Calculated properties

crystal & space group & theory & result \\
\hline
S$_{4}$Se$_{2}$Ta$_{2}$W & P3m1 & r2SCAN+rVV10 & energy above the convex hull 21 meV per atom; cohesive energy (E$_{coh}$) 5.76 eV/atom; total DOS at the Fermi energy 0.43 per eV per atom; bare electronic specific heat coefficient γ 9.09 mJ/(mol K²); ρ 7.47 g/cm³; E$_{form}$ (SOC) -0.993 eV/atom \\
D03 Mg3Y & Fm-3m & r2SCAN & softest optical mode frequency at q = 0 (negative if unstable) 181.5 1/cm; isotropically averaged linear thermal expansion coefficient (TEC) at 300 K 16.85 ppm/°C; Grüneisen γ(300 K) 1.348; heat capacity C$_{p}$ at 300 K 96.64 J/(mol K); entropy at 298.15 K 130.60 J/(mol K) \\
InRhSn$_{3}$ & C2/m & r2SCAN & energy above the convex hull 125 meV per atom; cohesive energy (E$_{coh}$) 3.70 eV/atom; total DOS at the Fermi energy 0.33 per eV per atom; bare electronic specific heat coefficient γ 3.90 mJ/(mol K²); ρ 8.07 g/cm³; E$_{form}$ (SOC) -0.172 eV/atom \\
AsNb$_{3}$ & Pm$\bar{3}$n & PBEsol+DMFT & Sommerfeld coefficient γ 4.072 mJ/(mol K²) \\